Simulation summary

## LiAgCo2O4 (space group P6_3/mmc), temperature: 300
Boltzmann equation in r2SCAN+U results
Tr(κph)/3 at room temperature from the phonon Boltzmann equation at the r2SCAN+U level: 35.72 W/(m·K)
lowest directional κL at room temperature (r²SCAN+U): 8.95 W/(m·K)
r2SCAN+U anisotropy ratio (max/min) of the lattice thermal conductivity at room temperature: 5.5
mean fractional phonon linewidth ⟨Γ/ω⟩ at room temperature from r²SCAN+U: 1.0 %
relative contribution of phonon coherences to the lattice thermal conductivity at room temperature (BTE, r2SCAN+U): 0.00 %